Calculated properties

NaAgC5O5·2H2O in Pbcm / r²SCAN+rVV10 shifted to the HSE06 gap / theoretical onset–gap separation (E_onset − E_gap) 0.24 eV / direct optical absorption onset E_onset at 10 μm⁻¹ 2.86 eV / α_dir(589 nm) 0.00 per μm / ideal PCE at 0.5 μm absorber thickness (direct transitions only) 8.4 %
LiPaSn2S5 in #36 / r²SCAN+rVV10 / ΔH_f -1.14 eV/atom
In2Bi2Te5 in P-3m1 / rVV10 / wavenumber of the lowest-lying optical phonon at the Brillouin zone centre (negative if imaginary) 25.36 cm⁻¹
W2Al5 in P4/mbm, (100) surface, 18.2 Å film / r²SCAN+D3(BJ)-ATM / density of states within about 0.2 eV of the Fermi energy 0.429 states/eV per atom